DFT results

We ran r2SCAN on O<sub>6</sub>PtSnSr<sub>2</sub> in P2<sub>1</sub>/c, No. 14 and found that its u<sub>rms</sub>(Sn) along a at 298 K is 0.056 Å, its rms displacement of Sn along the b axis at 298 K is 0.055 Å, its rms displacement of Sn along c at 298 K is 0.057 Å, its u<sub>rms</sub>(O) along a at 298 K is 0.084 Å, its rms displacement of O along the b axis at 298 K is 0.094 Å and its rms displacement of O along c at 298 K is 0.088 Å. We ran r2SCAN on Al<sub>3</sub>GaN<sub>4</sub> in Pm, No. 6 and found that its u<sub>rms</sub>(Ga) along a at 298 K is 0.057 Å, its rms displacement of Ga along the b axis at 298 K is 0.055 Å, its rms displacement of Ga along c at 298 K is 0.055 Å, its u<sub>rms</sub>(Al) along a at 298 K is 0.057 Å, its rms displacement of Al along the b axis at 298 K is 0.055 Å and its rms displacement of Al along c at 298 K is 0.055 Å. When NaScSi2O6 in C2/c is calculated with r2SCAN, the u<sub>rms</sub>(Na) along a at 298 K is 0.160 Å, the rms displacement of Na along the b axis at 298 K is 0.106 Å, the rms displacement of Na along c at 298 K is 0.120 Å, the u<sub>rms</sub>(Sc) along a at 298 K is 0.066 Å, the rms displacement of Sc along the b axis at 298 K is 0.066 Å and the rms displacement of Sc along c at 298 K is 0.066 Å. We ran r2SCAN+rVV10 on Hf<sub>3</sub>S<sub>8</sub>Sr<sub>2</sub> in C2/m, No. 12 and found that its u<sub>rms</sub>(S) along a at 298 K is 0.102 Å, its rms displacement of S along the b axis at 298 K is 0.103 Å and its rms displacement of S along c at 298 K is 0.107 Å. When NZP-type O<sub>24</sub>P<sub>6</sub>SrTi<sub>4</sub> is calculated with r2SCAN, the rms displacement of Sr along c at 298 K is 0.065 Å, the Sr RMS displacement ⊥ c at 298 K is 0.201 Å, the rms displacement of Ti along c at 298 K is 0.064 Å, the Ti RMS displacement ⊥ c at 298 K is 0.070 Å, the rms displacement of P along c at 298 K is 0.070 Å and the P RMS displacement ⊥ c at 298 K is 0.068 Å. When ZnAlAsS in R3m is calculated with r2SCAN, the rms displacement of S along c at 298 K is 0.084 Å and the S RMS displacement ⊥ c at 298 K is 0.092 Å. We ran r2SCAN on KBePO4 in Pna21 and found that its u<sub>rms</sub>(P) along a at 298 K is 0.075 Å, its rms displacement of P along the b axis at 298 K is 0.071 Å, its rms displacement of P along c at 298 K is 0.069 Å, its u<sub>rms</sub>(O) along a at 298 K is 0.111 Å, its rms displacement of O along the b axis at 298 K is 0.112 Å and its rms displacement of O along c at 298 K is 0.092 Å. We ran r2SCAN on M'-type europium tantalate and found that its u<sub>rms</sub>(O) along a at 298 K is 0.077 Å, its rms displacement of O along the b axis at 298 K is 0.078 Å and its rms displacement of O along c at 298 K is 0.079 Å. When CuLa<sub>3</sub>S<sub>7</sub>Si in P6<sub>3</sub>, No. 173 is calculated with r2SCAN, the rms displacement of La along c at 298 K is 0.089 Å, the La RMS displacement ⊥ c at 298 K is 0.083 Å, the rms displacement of Cu along c at 298 K is 0.135 Å, the Cu RMS displacement ⊥ c at 298 K is 0.093 Å, the rms displacement of Si along c at 298 K is 0.077 Å and the Si RMS displacement ⊥ c at 298 K is 0.086 Å. When MgMnO<sub>12</sub>P<sub>4</sub> in C2/c, No. 15 is calculated with r2SCAN+U, the u<sub>rms</sub>(Mg) along a at 298 K is 0.085 Å, the rms displacement of Mg along the b axis at 298 K is 0.079 Å, the rms displacement of Mg along c at 298 K is 0.086 Å, the u<sub>rms</sub>(Mn) along a at 298 K is 0.084 Å, the rms displacement of Mn along the b axis at 298 K is 0.086 Å and the rms displacement of Mn along c at 298 K is 0.079 Å. When As<sub>3</sub>Ge<sub>2</sub>Si in C2/m, No. 12 is calculated with r2SCAN+rVV10, the u<sub>rms</sub>(Ge) along a at 298 K is 0.120 Å, the rms displacement of Ge along the b axis at 298 K is 0.091 Å, the rms displacement of Ge along c at 298 K is 0.109 Å, the u<sub>rms</sub>(Si) along a at 298 K is 0.115 Å, the rms displacement of Si along the b axis at 298 K is 0.092 Å and the rms displacement of Si along c at 298 K is 0.102 Å. We ran r2SCAN on BaCuO<sub>6</sub>Te<sub>2</sub> in C2/c, No. 15 and found that its rms displacement of Ba along the b axis at 298 K is 0.141 Å, its rms displacement of Ba along c at 298 K is 0.110 Å, its rms displacement of Cu along the b axis at 298 K is 0.099 Å and its rms displacement of Cu along c at 298 K is 0.117 Å. We ran r2SCAN+rVV10 on CsGa<sub>3</sub>S<sub>5</sub> in P2<sub>1</sub>/c, No. 14 and found that its u<sub>rms</sub>(S) along a at 298 K is 0.118 Å, its rms displacement of S along the b axis at 298 K is 0.120 Å and its rms displacement of S along c at 298 K is 0.127 Å. When CuFeAlO4 in P21 is calculated with r2SCAN+U, the u<sub>rms</sub>(Cu) along a at 298 K is 0.067 Å, the rms displacement of Cu along the b axis at 298 K is 0.079 Å, the rms displacement of Cu along c at 298 K is 0.068 Å, the u<sub>rms</sub>(Fe) along a at 298 K is 0.063 Å, the rms displacement of Fe along the b axis at 298 K is 0.071 Å and the rms displacement of Fe along c at 298 K is 0.066 Å. We ran r2SCAN on B<sub>2</sub>MgO<sub>5</sub>Sr in P2<sub>1</sub>/c, No. 14 and found that its u<sub>rms</sub>(B) along a at 298 K is 0.095 Å, its rms displacement of B along the b axis at 298 K is 0.075 Å, its rms displacement of B along c at 298 K is 0.073 Å, its u<sub>rms</sub>(O) along a at 298 K is 0.121 Å, its rms displacement of O along the b axis at 298 K is 0.085 Å and its rms displacement of O along c at 298 K is 0.084 Å. We ran r2SCAN on NbO<sub>4</sub>Rh in P2/c, No. 13 and found that its u<sub>rms</sub>(Rh) along a at 298 K is 0.056 Å, its rms displacement of Rh along the b axis at 298 K is 0.054 Å, its rms displacement of Rh along c at 298 K is 0.051 Å, its u<sub>rms</sub>(Nb) along a at 298 K is 0.066 Å, its rms displacement of Nb along the b axis at 298 K is 0.064 Å and its rms displacement of Nb along c at 298 K is 0.059 Å. We ran r2SCAN+rVV10 on Ba<sub>4</sub>I<sub>2</sub>SeTe in P2/m, No. 10 and found that its u<sub>rms</sub>(Se) along a at 298 K is 0.117 Å, its rms displacement of Se along the b axis at 298 K is 0.113 Å, its rms displacement of Se along c at 298 K is 0.128 Å, its u<sub>rms</sub>(I) along a at 298 K is 0.135 Å, its rms displacement of I along the b axis at 298 K is 0.130 Å and its rms displacement of I along c at 298 K is 0.122 Å. We ran r2SCAN on magnesium chromate(VI) in C2/m, No. 12 and found that its u<sub>rms</sub>(Mg) along a at 298 K is 0.082 Å, its rms displacement of Mg along the b axis at 298 K is 0.083 Å, its rms displacement of Mg along c at 298 K is 0.080 Å, its u<sub>rms</sub>(Cr) along a at 298 K is 0.076 Å, its rms displacement of Cr along the b axis at 298 K is 0.079 Å and its rms displacement of Cr along c at 298 K is 0.071 Å. When erbium oxyselenide in P-3m1, No. 164 is calculated with r2SCAN, the rms displacement of Er along c at 298 K is 0.063 Å, the Er RMS displacement ⊥ c at 298 K is 0.063 Å, the rms displacement of O along c at 298 K is 0.070 Å, the O RMS displacement ⊥ c at 298 K is 0.074 Å, the rms displacement of Se along c at 298 K is 0.066 Å and the Se RMS displacement ⊥ c at 298 K is 0.072 Å. We ran r2SCAN+rVV10 on Ba<sub>2</sub>MgS<sub>5</sub>Zr in Cmc2<sub>1</sub>, No. 36 and found that its u<sub>rms</sub>(Ba) along a at 298 K is 0.090 Å, its rms displacement of Ba along the b axis at 298 K is 0.106 Å, its rms displacement of Ba along c at 298 K is 0.116 Å, its u<sub>rms</sub>(Mg) along a at 298 K is 0.099 Å, its rms displacement of Mg along the b axis at 298 K is 0.130 Å and its rms displacement of Mg along c at 298 K is 0.114 Å. When CaFe<sub>2</sub>O<sub>14</sub>P<sub>4</sub> in P-1, No. 2 is calculated with r2SCAN+U, the u<sub>rms</sub>(P) along a at 298 K is 0.070 Å, the rms displacement of P along the b axis at 298 K is 0.069 Å, the rms displacement of P along c at 298 K is 0.075 Å, the u<sub>rms</sub>(O) along a at 298 K is 0.096 Å, the rms displacement of O along the b axis at 298 K is 0.098 Å and the rms displacement of O along c at 298 K is 0.097 Å. When chromium(III) phosphide in Pnma, No. 62 is calculated with r2SCAN, the u<sub>rms</sub>(Cr) along a at 298 K is 0.060 Å, the rms displacement of Cr along the b axis at 298 K is 0.064 Å, the rms displacement of Cr along c at 298 K is 0.065 Å, the u<sub>rms</sub>(P) along a at 298 K is 0.071 Å, the rms displacement of P along the b axis at 298 K is 0.066 Å and the rms displacement of P along c at 298 K is 0.064 Å. We ran r2SCAN+U on orthorhombic perovskite CoF<sub>3</sub>Na and found that its u<sub>rms</sub>(Na) along a at 298 K is 0.116 Å, its rms displacement of Na along the b axis at 298 K is 0.146 Å, its rms displacement of Na along c at 298 K is 0.121 Å, its u<sub>rms</sub>(Co) along a at 298 K is 0.079 Å, its rms displacement of Co along the b axis at 298 K is 0.084 Å and its rms displacement of Co along c at 298 K is 0.083 Å. We ran r2SCAN+rVV10 on manganese selenophosphate in R-3, No. 148 and found that its rms displacement of Mn along c at 298 K is 0.156 Å, its Mn RMS displacement ⊥ c at 298 K is 0.117 Å, its rms displacement of P along c at 298 K is 0.120 Å, its P RMS displacement ⊥ c at 298 K is 0.090 Å, its rms displacement of Se along c at 298 K is 0.131 Å and its Se RMS displacement ⊥ c at 298 K is 0.104 Å. We ran r2SCAN+rVV10 on Rb2ZnGeSe4 in I-42m and found that its rms displacement of Rb along c at 298 K is 0.111 Å, its Rb RMS displacement ⊥ c at 298 K is 0.147 Å, its rms displacement of Zn along c at 298 K is 0.102 Å, its Zn RMS displacement ⊥ c at 298 K is 0.140 Å, its rms displacement of Ge along c at 298 K is 0.095 Å and its Ge RMS displacement ⊥ c at 298 K is 0.113 Å. When Ge<sub>8</sub>SeTe<sub>7</sub> in R3m, No. 160 is calculated with r2SCAN+rVV10, the rms displacement of Ge along c at 298 K is 0.118 Å, the Ge RMS displacement ⊥ c at 298 K is 0.118 Å, the rms displacement of Te along c at 298 K is 0.110 Å, the Te RMS displacement ⊥ c at 298 K is 0.100 Å, the rms displacement of Se along c at 298 K is 0.125 Å and the Se RMS displacement ⊥ c at 298 K is 0.111 Å. When AlMnO<sub>5</sub>Y in Pbam, No. 55 is calculated with r2SCAN+U, the u<sub>rms</sub>(Al) along a at 298 K is 0.057 Å, the rms displacement of Al along the b axis at 298 K is 0.057 Å, the rms displacement of Al along c at 298 K is 0.056 Å, the u<sub>rms</sub>(O) along a at 298 K is 0.072 Å, the rms displacement of O along the b axis at 298 K is 0.067 Å and the rms displacement of O along c at 298 K is 0.062 Å. We ran r2SCAN on sodium orthoplumbate in P-1, No. 2 and found that its u<sub>rms</sub>(O) along a at 298 K is 0.115 Å, its rms displacement of O along the b axis at 298 K is 0.114 Å and its rms displacement of O along c at 298 K is 0.110 Å. We ran r2SCAN on potassium trifluoroberyllate in P2<sub>1</sub>2<sub>1</sub>2<sub>1</sub>, No. 19 and found that its u<sub>rms</sub>(K) along a at 298 K is 0.133 Å, its rms displacement of K along the b axis at 298 K is 0.153 Å, its rms displacement of K along c at 298 K is 0.172 Å, its u<sub>rms</sub>(Be) along a at 298 K is 0.111 Å, its rms displacement of Be along the b axis at 298 K is 0.130 Å and its rms displacement of Be along c at 298 K is 0.137 Å. When BaMg<sub>2</sub>S<sub>3</sub> in Immm, No. 71 is calculated with r2SCAN, the u<sub>rms</sub>(Ba) along a at 298 K is 0.100 Å, the rms displacement of Ba along the b axis at 298 K is 0.120 Å, the rms displacement of Ba along c at 298 K is 0.108 Å, the u<sub>rms</sub>(Mg) along a at 298 K is 0.101 Å, the rms displacement of Mg along the b axis at 298 K is 0.101 Å and the rms displacement of Mg along c at 298 K is 0.091 Å. We ran r2SCAN+rVV10 on ClH<sub>2</sub>LuO<sub>2</sub> in Pnma, No. 62 and found that its u<sub>rms</sub>(H) along a at 298 K is 0.120 Å, its rms displacement of H along the b axis at 298 K is 0.178 Å, its rms displacement of H along c at 298 K is 0.163 Å, its u<sub>rms</sub>(Cl) along a at 298 K is 0.098 Å, its rms displacement of Cl along the b axis at 298 K is 0.097 Å and its rms displacement of Cl along c at 298 K is 0.110 Å. When Ba4Cu2O7 in P21/c is calculated with r2SCAN, the u<sub>rms</sub>(O) along a at 298 K is 0.090 Å, the rms displacement of O along the b axis at 298 K is 0.098 Å and the rms displacement of O along c at 298 K is 0.098 Å.